Computed values

crystal; symmetry; case; theory; remark; result
RhAcRbO₃; No. 12; -; r2SCAN; -; formation energy -2.12 eV/atom
ZnNiRhHf; No. 119; -; HSE06; without LO-TO splitting; highest zone-center phonon frequency 198 cm-1
Zr2S3; P21/m; no spin; r2SCAN; -; volume 20.6 Å³/atom
Ni₈P; No. 139; -; r2SCAN; -; "shear modulus 85.8 GPa; Young's modulus 228 GPa; Poisson ratio 0.33; density 8.87 g/cm³; hydrostatic bulk modulus 219 GPa; universal anisotropy index 1.2"
amorphous ZrSiO4; -; -; r2SCAN; a learned potential made the glass; "static dielectric constant 10.42; electronic dielectric constant 3.32"
C₆H₈CaN₂O₈S₂; No. 2; -; r²SCAN+rVV10; -; "electron density of states mass 4.3 m_e; effective density of conduction states at 300 K 2.3e+20 per cm³; distance to the next conduction band 0.16 eV; hole mass 20 m_e; hole density of states mass 16 m_e; effective density of valence states at 300 K 1.6e+21 per cm³"
C₇H₁₂O₁₀PbS; No. 2; -; r²SCAN+rVV10; -; "elastic constant (C11) 36.7 GPa; elastic constant (C12) 23.8 GPa; elastic constant (C13) 23.7 GPa; elastic constant (C22) 50.1 GPa; elastic constant (C23) 20.6 GPa; elastic constant (C33) 80.8 GPa"
Sn₃Lu₅; No. 193; -; r2SCAN; -; "colour CIELAB (L*) 78; colour CIELAB (a*) -1; colour CIELAB (b*) 3; colour CIELAB (C*) 3"
BaCaZnF6; Imma; -; r2SCAN; -; "electrons per atom (filled shells, Ba 5p) 6.0; band centre from the valence band top (filled shells, Ba 5p) -10.02 eV; electrons per atom (filled shells, Zn 3d) 10; band centre from the valence band top (filled shells, Zn 3d) -3.02 eV; electrons per atom (filled shells, F 2p) 5.8; band centre from the valence band top (filled shells, F 2p) -2.65 eV"
ZnP₄; No. 92; -; r²SCAN with spin–orbit coupling; The undoped crystal's own electrons and holes change the coefficient by 10 μV/K or more up to 10¹⁸ per cm³ at 900 K, and the second set's often at heavier doping and lower temperature too. Those values hang on the gap, and on giving electrons and holes the same relaxation time. r2SCAN usually makes a gap too narrow. HSE06 gives these bands a gap of 1.55 eV; "undoped Seebeck coefficient (600 K) 164 μV/K; undoped Seebeck coefficient (900 K) 64 μV/K"
Al₃AgAs₂Te₂; No. 115; Va_{Al}, 2f position, fractional coordinates 0.5, 0.5, 0.28; r²SCAN+rVV10 with HSE06 band edges; -; "unpaired electrons (charge +1) 0.00; unpaired electrons (charge -3) 0.00"
PuFr₂Br₆; No. 225; -; r²SCAN+U; -; largest spin moment within a sphere 4.03 μB